crystal & case & theory & average DOS within approximately ±0.2 eV of the Fermi level [states/eV per atom] & average v_F [10⁵ m/s] \\
\hline
CsCl-type MgLi & - & LAK & 0.383 & 9.931 \\
B11 AgZr & P = 9 GPa & LDA & 0.530 & 5.272 \\